Formula	Space group	System	Functional	Result
Y2MgPt2	P4/mbm	-	DFT-r2SCAN	plasma frequency 4.04 eV; rms Fermi velocity 4.65 ×10⁵ m/s; resistivity times mean free path 15.7 ×10⁻¹⁶ Ω m²; lowest plasma frequency 3.37 eV; highest plasma frequency 4.33 eV; resistivity times mean free path along best axis 14.9 ×10⁻¹⁶ Ω m²
4H-SiC	P63mc	Mg on Si's site next to P on C's site	DFT-r2SCAN	binding energy (positive if they attract) (Mg_Si(+1) + P_C(+1) → Mg_Si–P_C(+2)) 0.23 eV; binding energy (positive if they attract) (Mg_Si(0) + P_C(+1) → Mg_Si–P_C(+1)) 0.48 eV; binding energy (positive if they attract) (Mg_Si(-1) + P_C(+1) → Mg_Si–P_C(0)) 0.75 eV; binding energy (positive if they attract) (Mg_Si(-2) + P_C(+1) → Mg_Si–P_C(-1)) 1.05 eV
TiPdNiGa	F-43m	-	MACE-MPA-0 (machine-learned potential)	lowest optical phonon at the zone centre (negative if imaginary) 108.2 cm⁻¹
Ba2Sr2Sb3	C2/m	-	r²SCAN+rVV10	mean Bader basin volume (Ba) 32.1 Å³; mean Bader basin volume (Sr) 22.9 Å³; mean Bader basin volume (Sb) 58.0 Å³
LiEuPS4	I41/acd	-	DFT-HSE06	computed least direct gap 2.51 eV
ZrTe (zirconium monotelluride)	P-6m2	(11-20) face	r²SCAN+rVV10	surface energy 1.34 J/m²
Mn2VS6	C2/m	-	r²SCAN+rVV10	density 3.59 g/cm³
Ag3Ni3PtO8	C2/m	-	r²SCAN+U	elastic constant (C44) 8.9 GPa; elastic constant (C55) 6.1 GPa; elastic constant (C66) 54.9 GPa; elastic constant (C15) -0.4 GPa; elastic constant (C25) -5.7 GPa; elastic constant (C35) -12.2 GPa